Computed values

formula	symmetry	functional	result
rock-salt lanthanum nitride	-	BEEF-vdW	cell volume (8 atoms) 151.1 Å³; volume per atom 18.89 Å³
intermetallic NbWMo₄	#35	PET-MAD-S 1.6 (machine-learned potential)	cell volume 193.9 Å³; number of formula units Z 2
elpasolite-type Rb₂NaAlF₆	-	r²SCAN+rVV10	cell volume 554.0 Å³; number of atoms in the cell 40
PdIrBr₆ (palladium iridium bromide)	#12	r²SCAN+rVV10	cell volume 427.7 Å³; number of formula units Z 2